Calculated properties

Formula  Symmetry  Theory  Result
Y2Co(SO4)2(TeO3)2  No. 2  r2SCAN+U  average Y vibrational frequency ωav 178 1/cm; average Co vibrational frequency ωav 215 1/cm; average Te vibrational frequency ωav 186 1/cm; average S vibrational frequency ωav 686 1/cm; average O vibrational frequency ωav 476 1/cm
ZnAlCr4S8  No. 216  r²SCAN  average Zn vibrational frequency ωav 147 1/cm; average Al vibrational frequency ωav 302 1/cm; average Cr vibrational frequency ωav 227 1/cm; average S vibrational frequency ωav 267 1/cm
Zr5InPb3  No. 193  r²SCAN  average Zr vibrational frequency ωav 146 1/cm; average In vibrational frequency ωav 141 1/cm; average Pb vibrational frequency ωav 94 1/cm
Nb4NiP  No. 124  r²SCAN  average Nb vibrational frequency ωav 171 1/cm; average Ni vibrational frequency ωav 229 1/cm; average P vibrational frequency ωav 315 1/cm
CaSO3  No. 14  r²SCAN  average Ca vibrational frequency ωav 205 1/cm; average S vibrational frequency ωav 523 1/cm; average O vibrational frequency ωav 453 1/cm
BaNd2MnS5  I4/mcm  r²SCAN  average Ba vibrational frequency ωav 72 1/cm; average Nd vibrational frequency ωav 106 1/cm; average Mn vibrational frequency ωav 186 1/cm; average S vibrational frequency ωav 209 1/cm
CaNb4O11  No. 182  r²SCAN  average Ca vibrational frequency ωav 174 1/cm; average Nb vibrational frequency ωav 240 1/cm; average O vibrational frequency ωav 431 1/cm
Y3InO6  No. 148  r²SCAN  average Y vibrational frequency ωav 199 1/cm; average In vibrational frequency ωav 179 1/cm; average O vibrational frequency ωav 403 1/cm
Rb2Cr2O7  No. 15  r²SCAN  average Rb vibrational frequency ωav 76 1/cm; average Cr vibrational frequency ωav 431 1/cm; average O vibrational frequency ωav 427 1/cm
HfAl4C4  P-3m1  r²SCAN  average Hf vibrational frequency ωav 143 1/cm; average Al vibrational frequency ωav 369 1/cm; average C vibrational frequency ωav 600 1/cm
YCuOTe  No. 129  r²SCAN  average Y vibrational frequency ωav 167 1/cm; average Cu vibrational frequency ωav 96 1/cm; average O vibrational frequency ωav 407 1/cm; average Te vibrational frequency ωav 108 1/cm
Rb2PdF6  No. 225  r²SCAN  average Rb vibrational frequency ωav 77 1/cm; average Pd vibrational frequency ωav 273 1/cm; average F vibrational frequency ωav 296 1/cm
FeNi3  No. 194  r²SCAN  average Fe vibrational frequency ωav 209 1/cm; average Ni vibrational frequency ωav 212 1/cm
CeSe2Br2  C2/m  r2SCAN+rVV10  average Ce vibrational frequency ωav 126 1/cm; average Se vibrational frequency ωav 129 1/cm; average Br vibrational frequency ωav 102 1/cm
hexagonal Pr(OH)3  -  r²SCAN  average Pr vibrational frequency ωav 143 1/cm; average O vibrational frequency ωav 369 1/cm; average H vibrational frequency ωav 1577 1/cm
SnBr2  No. 176  r2SCAN+rVV10  average Sn vibrational frequency ωav 76 1/cm; average Br vibrational frequency ωav 94 1/cm
BaLa2MnSe5  No. 140  r2SCAN+rVV10  average Ba vibrational frequency ωav 66 1/cm; average La vibrational frequency ωav 103 1/cm; average Mn vibrational frequency ωav 184 1/cm; average Se vibrational frequency ωav 124 1/cm
Ti2V4O9  P-3c1  r2SCAN+U  average Ti vibrational frequency ωav 299 1/cm; average V vibrational frequency ωav 283 1/cm; average O vibrational frequency ωav 443 1/cm
Ca4SbNTe  No. 63  r2SCAN+rVV10  average Ca vibrational frequency ωav 180 1/cm; average Sb vibrational frequency ωav 100 1/cm; average N vibrational frequency ωav 386 1/cm; average Te vibrational frequency ωav 91 1/cm
Zn4B2S6O25  No. 147  r²SCAN  average Zn vibrational frequency ωav 163 1/cm; average B vibrational frequency ωav 820 1/cm; average S vibrational frequency ωav 698 1/cm; average O vibrational frequency ωav 536 1/cm
K2Ti4O9  No. 12  r²SCAN  average K vibrational frequency ωav 121 1/cm; average Ti vibrational frequency ωav 329 1/cm; average O vibrational frequency ωav 432 1/cm
Gd3Au3Bi4  I-43d  r2SCAN+rVV10  average Gd vibrational frequency ωav 87 1/cm; average Au vibrational frequency ωav 85 1/cm; average Bi vibrational frequency ωav 89 1/cm
PrBS3  Pna21  r²SCAN  average Pr vibrational frequency ωav 104 1/cm; average B vibrational frequency ωav 629 1/cm; average S vibrational frequency ωav 250 1/cm
SrCuTeO6  No. 149  r²SCAN  average Sr vibrational frequency ωav 124 1/cm; average Cu vibrational frequency ωav 295 1/cm; average Te vibrational frequency ωav 236 1/cm; average O vibrational frequency ωav 439 1/cm
PrCrGe3  No. 194  r²SCAN  average phonon frequency 154 1/cm; Debye temperature from the mean lattice vibrational frequency 295 K; width of the widest forbidden frequency range between phonon bands 0 1/cm; zero-point energy correction 28.6 meV/atom; cv at 298 K 0.288 kJ/(kg K)
double perovskite Sr2TmRuO6  -  r²SCAN  average Sr vibrational frequency ωav 126 1/cm; average Tm vibrational frequency ωav 151 1/cm; average Ru vibrational frequency ωav 274 1/cm; average O vibrational frequency ωav 398 1/cm
BaMnTeO6  No. 149  r2SCAN+U  average Ba vibrational frequency ωav 94 1/cm; average Mn vibrational frequency ωav 347 1/cm; average Te vibrational frequency ωav 251 1/cm; average O vibrational frequency ωav 461 1/cm
Al5C3N  P63/mmc  r²SCAN  average Al vibrational frequency ωav 372 1/cm; average C vibrational frequency ωav 625 1/cm; average N vibrational frequency ωav 593 1/cm
SnSiO3  No. 13  r²SCAN  average Sn vibrational frequency ωav 121 1/cm; average Si vibrational frequency ωav 586 1/cm; average O vibrational frequency ωav 480 1/cm
Ca2RhSnO6  No. 14  r²SCAN  average phonon frequency 337 1/cm; Debye temperature from the mean lattice vibrational frequency 646 K; width of the widest forbidden frequency range between phonon bands 46 1/cm; zero-point energy correction 62.7 meV/atom; cv at 298 K 0.494 kJ/(kg K)
Ru2ZrSi  No. 225  r²SCAN  average Ru vibrational frequency ωav 187 1/cm; average Zr vibrational frequency ωav 218 1/cm; average Si vibrational frequency ωav 259 1/cm
MnAsO4  No. 14  r2SCAN+U  average Mn vibrational frequency ωav 267 1/cm; average As vibrational frequency ωav 327 1/cm; average O vibrational frequency ωav 473 1/cm